Calculated properties

When Ir3Ni3GeSi2 (P-6) is calculated with DFT (PBE), the unit cell volume is 115.4 Å³ and the number of atoms in the cell is 9.
We ran r2SCAN meta-GGA on Zr2Co12P7 (P-6) and found that its unit cell volume (Z = 1) is 239.8 Å³ and its volume per atom is 11.42 Å³.